Computed values

N(Te) in Nb2SiTe4 (space group P2_1/c) (atomic position 4e: 0.38, 0.52, 0.62) was studied in r2SCAN+rVV10 with HSE06 band edges, where its number of singly occupied orbitals in the 0 charge state equals 1 and its number of singly occupied orbitals in the -1 charge state equals 0.00.

B(Si) in AlAgSiSe4 (space group I-4) was studied in r2SCAN+rVV10 with HSE06 band edges, where its number of singly occupied orbitals in the 0 charge state equals 1 and its number of singly occupied orbitals in the -1 charge state equals 0.00.

Within r2SCAN with HSE06 band edges, Hf(i) in HfMg2O4 (space group C2/m) (remark: further charges may be stable) is found to have a number of singly occupied orbitals in the +4 charge state of 0.00, a number of singly occupied orbitals in the +3 charge state of 1 and a number of singly occupied orbitals in the +2 charge state of 0.00.

P(i) in c-BP was studied in r2SCAN with HSE06 band edges, where its number of singly occupied orbitals in the +1 charge state equals 0.00, its number of singly occupied orbitals in the 0 charge state equals 1 and its number of singly occupied orbitals in the -1 charge state equals 0.00.

Within r2SCAN with HSE06 band edges, Li on Mg's site in Mg2SiO4 (space group P-3m1) (site 3f at 0.5 0 0.5) (remark: further charges may be stable) is found to have a number of singly occupied orbitals in the 0 charge state of 1 and a number of singly occupied orbitals in the -1 charge state of 0.00.

Within r2SCAN with HSE06 band edges, Nb(Lu) in NbLuO4 (space group P2/c) is found to have a number of singly occupied orbitals in the +2 charge state of 0.00, a number of singly occupied orbitals in the +1 charge state of 1, a number of singly occupied orbitals in the 0 charge state of 2 and a number of singly occupied orbitals in the -1 charge state of 3.

Within r2SCAN with HSE06 band edges, O vacancy in La2(SeO3)3 (space group Pnma) (site 8d at 0.07 0.04 0.85) (remark: further charges may be stable) is found to have a number of singly occupied orbitals in the +2 charge state of 0.00, a number of singly occupied orbitals in the +1 charge state of 1 and a number of singly occupied orbitals in the 0 charge state of 0.00.

Within r2SCAN+rVV10 with HSE06 band edges, Sr(Ag) in AgK2Sb (space group Cmcm) (remark: further charges may be stable) is found to have a number of singly occupied orbitals in the +1 charge state of 0.00 and a number of singly occupied orbitals in the 0 charge state of 1.